According to PBEsol, Cs2CAs2 [I4/mmm, no. 139] has a ρ of 2.740 g/cm^3, an avg. NN distance rNN of 2.521 Å, a cell parameter a of 7.102 Å and a mean Cs-site bond distance (CN = 4) of 3.639 Å. At the rev-vdW-DF2 level, CP2OSe2 [P212121, no. 19] shows a lowest zone-center optical phonon frequency (negative if imaginary) of 20.95 cm⁻¹. At the r2SCAN level, LiAlSi4O10 [P2/c, no. 13] shows an elastic shear modulus of 44.3 GPa, an elastic modulus (E) of 104 GPa, a ν of 0.17, a ρ of 2.38 g/cm^3, a bulk modulus of elasticity of 47.3 GPa and a universal elastic anisotropy (AU) of 1.4. As measured, it has a density of 2.42 g/cm³ (petalite, specific gravity of mineral). According to r2SCAN with spin–orbit coupling, electron transport in cadmium monosulfide [P63mc, no. 186] has a maximum PF/τ at 300 K of 1.6 ×10¹⁰ W/(m K² s), a maximum PF/τ at 600 K of 4.3 ×10¹⁰ W/(m K² s) and a maximum PF/τ at 900 K of 8.0 ×10¹⁰ W/(m K² s). According to r2SCAN+U, KMo3O8 [C2/c, no. 15] has a maximum local moment m_max of 1.65 μB, a magnetization of 0.00 T and an energy gain of the FM state over the most stable alternative spin configuration of -10 meV per magnetic atom. According to r2SCAN with HSE06's shift, non-crystalline (Al2O3)0.639(HfO2)0.18(TiO2)0.18 (remark: a learned potential made the glass) has a calculated Tauc gap of 4.502 eV and an index of refraction at 633 nm of 1.829. According to r2SCAN, GdY3O6 [C2] has a hull distance of 1 meV/atom, a cohesive energy of 7.18 eV per atom and a ρ of 5.71 g/cm^3. According to r2SCAN, the (0001) tantalum monosulfide surface [P-6m2, no. 187] has a work function of 5.16 eV. At the optB88-vdW level, Ti3C2 [R3m] shows an electronic density of states near the Fermi level (within about 0.2 eV) of 0.640 states/eV per atom. At the HSE06 level, MnScF7 [P21, no. 4] shows a highest Mn on-site moment magnitude within atom-centered spheres of 2.45 μB. At the r2SCAN level, Y2Zn4Al3 [Cmce, no. 64] shows a ΔHf of -0.37 eV per atom. At the r2SCAN level, Mg2Ir3PdSi4 [P-4m2, no. 115] shows a magnitude of CQ(Pd) of 155 MHz and a highest-frequency Pd NQR line of 46.4 MHz. At the r2SCAN with spin–orbit coupling level, p-type carriers in BaLa2PtO5 [P4/mbm, no. 127] shows a S at carrier concentration 1e+18 cm⁻³ and T = 600 K of 762 μV/K, a S at carrier concentration 1e+19 cm⁻³ and T = 600 K of 564 μV/K, a S at carrier concentration 1e+20 cm⁻³ and T = 600 K of 366 μV/K and a S at carrier concentration 1e+21 cm⁻³ and T = 600 K of 177 μV/K. At the r2SCAN level, CdZnSe2 [P-4m2] shows a net magnetic moment μ of 0.00 μ_B/atom. According to r2SCAN, BaMg9Ag2 [I41/amd, no. 141] has a 5p-projected electron count per Ba site in the occupied bands of 6.0, a Ba 5p-band center vs. EF (occupied states) of -13.90 eV, a 4d-projected electron count per Ag site in the occupied bands of 9.9 and an Ag 4d-band center vs. EF (occupied states) of -5.15 eV. According to WC, InAl3AsSb3 [P3m1, no. 156] has a calculated energy gap of 0.21 eV. According to PBEsol, cubic niobium-three-tin (-2% equibiaxial strain in (110)) has a strain energy Es of 7.371 meV/atom and an average in-plane stress (tensile positive) of -4.688 GPa. According to r2SCAN with HSE06 band edges, O vacancy in Ca4Nb2O9 [P21/c] (site 4e at 0.15 0.67 0.6) (remark: further charges may be stable; By its imaginary polar vibration the perfect crystal would distort at 0 K, and these numbers are for the undistorted form) has an ε(+/2+) − Ev of 3.79 eV and an Ec − ε(+/2+) of 0.81 eV. According to HSE06 with spin–orbit coupling, WNiP2 [P63/mmc, no. 194] has an intrinsic conductivity normalised by the relaxation time τ at 300 K of 220 ×10¹⁸ per Ω m s, an intrinsic conductivity normalised by the relaxation time τ at 600 K of 220 ×10¹⁸ per Ω m s and an intrinsic conductivity normalised by the relaxation time τ at 900 K of 220 ×10¹⁸ per Ω m s. According to HSE06 with spin–orbit coupling, p-type carriers in Zn2TeS [P-4m2, no. 115] has a maximum PF/τ at 300 K of 13 ×10¹⁰ W/(m K² s), a maximum PF/τ at 600 K of 47 ×10¹⁰ W/(m K² s) and a maximum PF/τ at 900 K of 83 ×10¹⁰ W/(m K² s). According to r2SCAN+rVV10, CaCuBi [P63/mmc, no. 194] has a Pugh's ductility index (B/G) of 1.55, a longitudinal elastic wave velocity (vl) of 3.72 km s⁻¹, a transverse sound velocity of 2.19 km s⁻¹, a mean acoustic wave velocity of 2.43 km s⁻¹, a Debye temperature of 249 K and a κph,min of 0.54 W/(m·K). At the r2SCAN+U+rVV10 level, C2H7MnO8P [P21/c] shows a hull distance of 94 meV/atom and a ρ of 2.47 g/cm^3. At the r2SCAN+U level, Ca2NiIrO6 [P21/c, no. 14] shows a net magnetic moment μ of 0.00 μ_B/atom. According to HSE06, Lu2ZrO5 [C2/m, no. 12] (temperature: 300) has a lattice thermal conductivity along the most conductive direction at 300 K from the Boltzmann transport equation with HSE06 of 4.15 W/(m·K), a κL,avg (300 K, isotopically pure, BTE, HSE06) of 3.64 W/(m·K), a Γ_4ph/Γ_total of heat-carrying modes (300 K, BTE, HSE06) of 9.0 %, a HSE06 BTE mean free path Λ50 at 50% thermal conductivity accumulation at 300 K of 19.9 nm, a lattice contribution to the a-axis thermal conductivity at 300 K (HSE06 + BTE) of 3.41 W/(m·K) and a lattice contribution to the thermal conductivity along b at 300 K (Boltzmann transport, HSE06 hybrid functional) of 4.15 W/(m·K).